Computed values

Calculations on Zr2PtZn (Amm2) with r2SCAN yield a bandwidth of hyperbolic dispersion of 0.00 eV and a mean imaginary part of the interband dielectric function from 800 to 2500 nm of 42.
With r2SCAN, we obtain for MnGa (I4/mmm) a bandwidth of hyperbolic dispersion of 0.00 eV and a mean imaginary part of the interband dielectric function from 800 to 2500 nm of 27.